At the vdW-DF2 level, NbW$_{4}$C$_{5}$ in Amm2, no. 38 shows a unit cell volume of 227.2 Å³ and a number of atoms in the cell of 20.